Calculated properties

| compound | space group | theory | remark | enthalpy of mixing ΔH_mix from the P21/m end members BaSrTiS4 and BaSrTiSe4 [meV atom⁻¹] |
|---|---|---|---|---|
| Ba2Sr2Ti2Se5S3 | P1 | DFT-LDA | doubtful: it includes the strain energy of another functional's geometry | 0.383 |